Calculated properties

r²SCAN+rVV10 predicts that CsBiSnTe3 [No. 11] has a theoretical least direct gap with spin-orbit coupling of 0.64 eV.
r²SCAN+rVV10 predicts that Cs2Hg3Ti2S8 [No. 2] has a theoretical least direct gap with spin-orbit coupling of 2.24 eV.
r2SCAN predicts that CaReN3 [No. 15] has a theoretical least direct gap with spin-orbit coupling of 2.27 eV.
r²SCAN+rVV10 gives K2LiIrCl6 [No. 164] a theoretical least direct gap with spin-orbit coupling of 2.14 eV.
r2SCAN predicts that Ca2HfO4 [No. 55] has a theoretical least direct gap with spin-orbit coupling of 4.36 eV.
r²SCAN+rVV10 predicts that PaI4Cl [No. 87] has a theoretical least direct gap with spin-orbit coupling of 1.23 eV.
r²SCAN+rVV10 gives TlNbOCl4 [No. 5] a theoretical least direct gap with spin-orbit coupling of 2.29 eV.
r2SCAN gives Bi2O2(SeO4) [No. 68] a theoretical least direct gap with spin-orbit coupling of 2.28 eV.
r2SCAN predicts that Sr4SnO6 [No. 167] has a theoretical least direct gap with spin-orbit coupling of 3.76 eV.